tetragonal SnGeSi4 in I-4m2, No. 119, shear strain of +3.6% between the [110] and [001] directions / PBE0 / calculated smallest direct gap: 1.436 eV
BaPbHf2O6 in Pmm2, +2.25% shear strain between [001] and [010] / HSE06@PBE / calculated smallest direct gap: 4.970 eV